Computed values

We ran r2SCAN on intermetallic Rh₅Ir₃ (#123) (remark: metallic, and in good metals electrons carry most of the heat) and found that its ratio of bulk modulus to shear modulus is 1.67, its longitudinal elastic wave velocity (v_l) is 5.91 km/s, its transverse elastic wave velocity v_t is 3.41 km/s, its average speed of sound is 3.79 km/s, its Debye temperature θ_D is 469 K and its amorphous limit of the lattice thermal conductivity is 1.2 W/m-K.
When CdAt (P-3m1) is calculated with HSE06, the theoretical minimum direct energy gap is 1.49 eV, the theoretical band gap with SOC is 0.91 eV and the theoretical minimum direct band gap with spin-orbit coupling is 0.91 eV.
We ran r2SCAN with HSE06 band edges on La on Zn's site in La3ZnAlS7 (P63) (in the growth that favours it most) and found that its formation energy (charge +1, Fermi level at VBM) is -0.02 eV, its formation energy (charge 0, Fermi level at VBM) is 2.66 eV, its formation energy (charge -1, Fermi level at VBM) is 5.40 eV and its formation energy (charge -2, Fermi level at VBM) is 8.68 eV.
We ran r2SCAN+rVV10 on Rb6BrCl5 (C2/m) and found that its valence-band separation E_v1 − E_v2 is 0.00 eV.
We ran PBEsol with spin–orbit coupling on the scandium tin boride Sc₃SnB (#221) and found that its plasma frequency ω_p is 1.6 eV, its square root of the mean-square Fermi velocity is 0.26 ×10⁶ m/s, its D(E_F) including both spins is 0.30 per eV per atom, its λ is 0.16, its electron–phonon transport coupling constant λ_tr is 0.17 and its phonon energy ħω where cumulative λ_tr(ω) reaches λ_tr/2 is 21 meV.
When RuRb₂Br₄F₂ (#12) is calculated with r2SCAN+rVV10, the m_e* along b is 48 m₀.
We ran MPB, on r2SCAN+rVV10 with the gap of HSE06 on the potassium sodium indium arsenide K₂NaInAs₂ (#72) and found that its minimum wavelength for anomalous GVD in a waveguide is 1106 nm.
We ran r2SCAN+rVV10 with HSE06 band edges on rhombohedral Bi₂Te₂Se(0001)/trigonal Si₃N₄(101̄0) and found that its barrier height for holes going from the film to the substrate is 1.09 eV and its barrier height for electrons going from the substrate to the film is -4.76 eV.